We ran r²SCAN+U+rVV10 on triclinic F24 Ge6 Mo1 Nb1 Ti1 (space group P1, no. 1) and found that its bulk modulus K is 19 GPa.

We ran r2SCAN meta-GGA on orthorhombic Na<sub>4</sub>SnO<sub>4</sub> (sodium orthostannate) (space group Cmcm, no. 63) and found that its electron effective mass along [100] is 0.40 m_0, its m<sub>e</sub>*[001] is 0.42 m_0 and its m<sub>e</sub>* along b is 0.42 m_0.

When NbTi2C2 (space group R-3m) is calculated with DFT (PBEsol) (remark: without LO-TO splitting), the ω<sub>max</sub>(Γ) is 638 1/cm.

We ran r2SCAN meta-GGA on rhombohedral Co2 Cu1 Hf4 Ir1 (space group R-3m, no. 166) and found that its occupation n_5d per Hf atom is 3.1, its band center ε_5d − E<sub>F</sub> of occupied Hf states is -2.74 eV, its occupation n_3d per Co atom is 7.7, its band center ε_3d − E<sub>F</sub> of occupied Co states is -2.48 eV, its occupation n_5d per Ir atom is 7.9 and its band center ε_5d − E<sub>F</sub> of occupied Ir states is -3.79 eV.

We ran r²SCAN with HSE06 band edges on an As vacancy in cubic ordered Ga<sub>0.875</sub>Al<sub>0.125</sub>As (space group F-43m, no. 216) (crystallographic site 16e at (0.88, 0.88, 0.88), synthesis conditions most favoring the defect) (remark: further charges may be stable) and found that its formation energy at the VBM for charge state -3 is 5.94 eV.

When Ta-site Hf (site 1 of 2) in 4Hc-tantalum diselenide (sublattice concentration 1/16) is calculated with r²SCAN+rVV10 (remark: doubtful: it includes the strain energy of another functional's geometry), the ΔE<sub>sub</sub> is -1.15 eV.

We ran HSEsol on pyrite-type osmium disulfide and found that its computed min. direct gap is 1.43 eV.

When Chevrel-phase NdMo<sub>6</sub>Se<sub>8</sub> is calculated with DFT (PBEsol), the lowest Drude plasma frequency in any crystal direction is 1.18 eV, the largest principal value of the plasma frequency tensor is 1.85 eV, the rms electron velocity at the Fermi level is 1.89 10⁵ m/s, the product of bulk resistivity and electron mean free path is 47.4 10⁻¹⁶ Ω m², the ρ<sub>0λ</sub> along the optimal transport axis is 27.4 10⁻¹⁶ Ω m² and the ρ<sub>0λ</sub> along the worst transport axis is 74.4 10⁻¹⁶ Ω m².

We ran r²SCAN+rVV10 on monoclinic Cu2 Ga1 In1 Se2 Te2 (space group C2, no. 5) (300 K) and found that its cubic anharmonic force as a percentage of the harmonic force at classical thermal displacements is 22, its Γ<sub>4ph</sub> as a percentage of Γ<sub>total</sub> for heat-carrying phonons is 14 and its 100 × κ<sub>C</sub>/(κ<sub>P</sub> + κ<sub>C</sub>) is 2.

When trigonal Ba1 Bi2 Se6 (space group P-31m, no. 162) is calculated with MACE-MPA-0 (machine-learned potential), the lowest optical-branch frequency at the BZ center (negative for an imaginary mode) is -82.01 1/cm.

When tetragonal Ag3 Co1 La4 (space group P4/mmm, no. 123) is calculated with r2SCAN meta-GGA, the largest magnetic moment from the spin density integrated over an atomic sphere is 1.62 Bohr magnetons.

When p-type transport in monoclinic Na1 Sb1 (space group P2<sub>1</sub>/c, no. 14) is calculated with HSE06+SOC, the max. power factor/τ (T = 300 K) is 12 ×10¹⁰ W/(m K² s), the max. power factor/τ (T = 600 K) is 24 ×10¹⁰ W/(m K² s) and the max. power factor/τ (T = 900 K) is 30 ×10¹⁰ W/(m K² s).

We ran DFT (PBEsol) on orthorhombic C2 Hf2 Zr1 (space group Immm, no. 71) and found that its near-Fermi-level density of states (DOS, window half-width ≈ 0.2 eV) is 0.454 states/eV per atom, its G<sub>VRH</sub> is 123.2 GPa, its Young's modulus (Voigt–Reuss–Hill average) is 300.7 GPa, its Drude plasma energy ħω_p averaged over directions is 4.172 eV, its bulk resistivity × MFP, directional mean is 14.04 10⁻¹⁶ Ω m² and its Voigt-Reuss-Hill Poisson ratio ν<sub>VRH</sub> is 0.220.

When monoclinic ordered W<sub>0.125</sub>Mo<sub>0.875</sub>Se<sub>2</sub> (space group Cm, no. 8) is calculated with r²SCAN+rVV10, the D<sub>calc</sub> is 7.10 g/cm³, the energy relative to competing phases is 0 meV per atom and the cohesive energy per atom is 4.64 eV atom⁻¹.

When hexagonal As2 S2 Si1 V2 (space group P-6m2, no. 187) is calculated with LAK, the formation energy per atom is -0.08 eV atom⁻¹.

When monoclinic Co1 O32 Y15 (space group Cm, no. 8) is calculated with r2SCAN meta-GGA, the formation energy per atom is -3.06 eV atom⁻¹.

We ran r²SCAN+rVV10 and r²SCAN on triclinic Au2 Ba1 Ge1 S3 Se1 (space group P1, no. 1) and found that its maximum longitudinal piezoelectric stress coefficient is 0.12 C/m², its effective d<sub>33</sub> along the optimum direction is 5.9 pC/N, its magnitude of the piezoelectric charge constant under hydrostatic pressure is 1.3 pC/N, its maximum longitudinal piezoelectric voltage coefficient is 51.2 mV m/N, its maximum k_t² is 0.3 % and its maximum squared thickness-shear coupling factor is 1.6 %.

When hexagonal Al1 O1 Ti2 (space group P6<sub>3</sub>/mmc, no. 194) is calculated with r2SCAN meta-GGA, the unscreened free-carrier plasma energy ħω_p is 2.91 eV, the minimum unscreened plasma energy over polarizations is 2.34 eV, the lowest plasmon energy is 15.83 eV, the fraction of incident sunlight absorbed by an opaque specimen is 46 %, the luminous transmittance T<sub>lum</sub> for a 10 nm thin film is 19 % and the hyperbolic bandwidth is 0.00 eV.

When monoclinic Bi1 Na1 Ni1 O6 W1 (space group Pc, no. 7) is calculated with r²SCANh, the maximum local magnetic moment is 1.70 Bohr magnetons, the μ<sub>0M</sub> is 0.00 T and the magnetic energy difference ΔE = E<sub>other</sub> − E<sub>FM</sub> (lowest-energy other order) is -9 meV per magnetic atom.

We ran r2SCAN meta-GGA on monoclinic Mg8 Ni2 Pt1 (space group C2/m, no. 12) and found that its interband imaginary permittivity ε″ at 0.5 eV is 65, its interband imaginary permittivity ε″ at 0.75 eV is 55, its interband imaginary permittivity ε″ at 1 eV is 34, its interband imaginary permittivity ε″ at 1.25 eV is 21, its interband imaginary permittivity ε″ at 1.5 eV is 20 and its interband imaginary permittivity ε″ at 2 eV is 21.

We ran r2SCAN meta-GGA on Mg2Pt3Sn2 (space group R3m) and found that its interband imaginary permittivity ε″ at 3 eV is 10 and its interband imaginary permittivity ε″ at 5 eV is 6.7.

We ran HSE06 hybrid DFT on a random alloy of CuAl0.643B0.357Se2 (space group I-42d) and found that its computed energy band gap is 2.40 eV.

When ZnGaVO4 (space group C2/m) is calculated with r²SCAN+U, the root mean square displacement (RMSD) of V along the crystallographic a axis at 298 K is 0.062 Å, the rms vibrational amplitude of V in the b direction at 298 K is 0.060 Å, the 298 K rms displacement ⟨u_c²⟩^(1/2) of vanadium atoms is 0.064 Å, the root mean square displacement (RMSD) of O along the crystallographic a axis at 298 K is 0.071 Å, the rms vibrational amplitude of O in the b direction at 298 K is 0.071 Å and the 298 K rms displacement ⟨u_c²⟩^(1/2) of oxygen atoms is 0.068 Å.

We ran r2SCAN meta-GGA on orthorhombic Ag1 Fe2 Sc6 (space group Immm, no. 71) and found that its DOS at the Fermi level is 1.05 per eV per atom.